DFT results

Crystal  Symmetry  Functional  Result
Ca2(CO3)F2  Pbcn  DFT-r2SCAN  conventional cell volume 372.8 Å³; number of atoms in the cell 32
rhombohedral BaHfBi2  R-3m, No. 166  DFT-r2SCAN  cell volume V (hexagonal axes, Z = 3) 411.1 Å³; volume per atom 34.26 Å³
CsIO3  Pmn21  DFT-HSE06  cell volume (Z = 2) 213.2 Å³
Cd2SeTe  P3m1  RPBE  unit cell volume 138.2 Å³; number of atoms in the cell 4; volume per atom 34.56 Å³
hexagonal Ti6CuTeSe  P-6, No. 174  SG4  unit cell volume 146.1 Å³; number of atoms in the cell 9; volume per atom 16.23 Å³
tetragonal Co2SeCl2  I-4m2, No. 119  DFT-r2SCAN  volume of the conventional unit cell (Z = 2) 235.0 Å³; volume per atom 23.50 Å³
rhombohedral Co4P4Se3S  R3, No. 146  DFT-HSE06  volume of the conventional unit cell (hexagonal axes) 503.7 Å³; number of atoms in the cell 36
TaPtCu  P-6m2  DFT-r2SCAN  volume of the unit cell (3 atoms) 44.31 Å³; volume per atom 14.77 Å³
rutile SnO2  P42/mnm  DFT-PBE  unit-cell volume 78.07 Å³; number of formula units Z 2; volume per atom 13.01 Å³
CsCdPO4  I-4  r2SCAN+rVV10  unit-cell volume 280.3 Å³; number of atoms in the cell 14; volume per atom 20.02 Å³
Pb2CdSn3Se6  C2/m  DFT-HSE06  unit-cell volume 663.6 Å³; number of atoms in the cell 24
trigonal InSi2SCl  P3m1, No. 156  vdW-DF3-opt2  conventional cell volume (5 atoms) 122.8 Å³
B20 CoSi  -  DFT-r2SCAN  conventional cell volume (8 atoms) 84.21 Å³
tetragonal Eu2Cu3Ga5  P-4m2, No. 115  PBE+U  cell volume V 195.5 Å³; number of atoms in the cell 10
MoF3  Cmmm  DFT-HSE06  unit-cell volume 260.5 Å³; number of atoms in the cell 16
monoclinic Cu2V2Mo7S18  C2/m, No. 12  DFT-r2SCAN  volume of the conventional unit cell 2075 Å³; number of atoms in the cell 116
tetragonal Cs2HgBr2Cl2  I4/mmm, No. 139  r2SCAN+rVV10  unit cell volume (14 atoms) 502.7 Å³
orthorhombic MoW2S9  Cmmm, No. 65  DFT-PBEsol  cell volume V (Z = 2) 654.5 Å³
tetragonal Sb2Se  P4/nmm, No. 129  r2SCAN+rVV10  volume of the conventional unit cell 169.8 Å³; number of atoms in the cell 6
cubic Cu3Co4MnO12  Im-3, No. 204  DFT-r2SCAN  volume of the unit cell 347.6 Å³; number of formula units Z 2; volume per atom 8.690 Å³
LiPtIn2  Fm-3m  PET-MAD-S 1.6 (machine-learned potential)  cell volume 279.8 Å³; number of formula units Z 4
tetragonal Ag2ScSn  P4/mmm, No. 123  DFT-PBEsol  unit-cell volume 76.87 Å³; number of atoms in the cell 4
YPd  Cmcm  DFT-PBEsol  cell volume V (Z = 4) 172.6 Å³
rhombohedral PbBi2S4  R-3m, No. 166  r2SCAN+rVV10  unit cell volume (hexagonal axes) 548.9 Å³; number of formula units Z 3
tetragonal NaCu2AuO4  P4_2/mmc, No. 131  DFT-r2SCAN  unit cell volume 174.1 Å³; number of formula units Z 2; volume per atom 10.88 Å³
trigonal WTaN2  P3m1, No. 156  vdW-DF-cx  volume of the unit cell (4 atoms) 49.25 Å³; volume per atom 12.31 Å³
orthorhombic La2Sn5  Cmmm, No. 65  DFT-r2SCAN  cell volume V (Z = 4) 798.0 Å³
Cd3SSeTe  Cm  DFT-PBEsol  volume of the conventional unit cell (12 atoms) 344.9 Å³
rhombohedral SiTe  R-3m, No. 166  r2SCAN+rVV10  unit-cell volume (hexagonal axes, Z = 6) 310.2 Å³
tetragonal Zr2TaPd  P4/mmm, No. 123  DFT-r2SCAN  volume of the unit cell 77.48 Å³; number of formula units Z 1; volume per atom 19.37 Å³
tetragonal Rh2ZnGa  P4/mmm, No. 123  DFT-r2SCAN  unit cell volume 53.44 Å³; number of formula units Z 1
monoclinic FePt2Ni  C2/m, No. 12  DFT-r2SCAN  cell volume (8 atoms) 108.3 Å³; volume per atom 13.54 Å³